WLa4As2Te (space group #10); DFT-PBEsol; unit cell volume 233.2 Å³; number of formula units Z 1
niobium arsenide (space group #109); DFT-PBE; unit cell volume (Z = 4) 143.5 Å³; volume per atom 17.94 Å³
Al2Zn3Si3N8 (space group #6); DFT (LDA); unit cell volume 161.5 Å³; number of atoms in the cell 16
CrTi6C4Zr (space group #187); DFT-PBE; unit cell volume 157.0 Å³; number of atoms in the cell 12